{"formula": "NiPt3", "sg": "Pmmm, No. 47", "xc": "DFT (r2SCAN)", "ρλ figure of merit along the worst transport axis [×10⁻¹⁶ Ω m²]": 7.51, "spin polarization of the current [%]": 3}
{"formula": "AgAl2Se4", "sg": "I-4", "xc": "r2SCAN+rVV10", "ρλ figure of merit along the worst transport axis [×10⁻¹⁶ Ω m²]": 84.4, "spin polarization of the current [%]": -56}
{"formula": "As4NiPd3Ti2Zr", "sg": "Pm, No. 6", "xc": "DFT (r2SCAN)", "ρλ figure of merit along the worst transport axis [×10⁻¹⁶ Ω m²]": 260}
{"formula": "Al3PdZr2", "sg": "P6_3/mmc, No. 194", "xc": "DFT (r2SCAN)", "ρλ figure of merit along the worst transport axis [×10⁻¹⁶ Ω m²]": 24.2, "spin polarization of the current [%]": -18}
{"formula": "SrYSe2", "sg": "R-3m", "xc": "r2SCAN+rVV10", "ρλ figure of merit along the worst transport axis [×10⁻¹⁶ Ω m²]": 25.5}
{"formula": "Ge4NiPd3", "sg": "Pm, No. 6", "xc": "DFT (r2SCAN)", "ρλ figure of merit along the worst transport axis [×10⁻¹⁶ Ω m²]": 20.2}
{"formula": "TiTaPd2", "sg": "P4/mmm", "xc": "DFT (r2SCAN)", "ρλ figure of merit along the worst transport axis [×10⁻¹⁶ Ω m²]": 11.8}
{"formula": "AlRh4Sc3", "sg": "R-3m, No. 166", "xc": "DFT (r2SCAN)", "ρλ figure of merit along the worst transport axis [×10⁻¹⁶ Ω m²]": 40.5}
{"formula": "AsCeO2Ti", "sg": "Cmcm, No. 63", "xc": "DFT (r2SCAN)", "ρλ figure of merit along the worst transport axis [×10⁻¹⁶ Ω m²]": 291, "spin polarization of the current [%]": -61}
{"formula": "Ag2Ca2Si", "sg": "C2/c, No. 15", "xc": "DFT (r2SCAN)", "ρλ figure of merit along the worst transport axis [×10⁻¹⁶ Ω m²]": 62.0}
{"formula": "InPdZn", "sg": "I4/mmm, No. 139", "xc": "DFT (r2SCAN)", "ρλ figure of merit along the worst transport axis [×10⁻¹⁶ Ω m²]": 10.7}
{"formula": "CoIrPt6", "sg": "I4/mmm, No. 139", "xc": "DFT (r2SCAN)", "ρλ figure of merit along the worst transport axis [×10⁻¹⁶ Ω m²]": 27.5}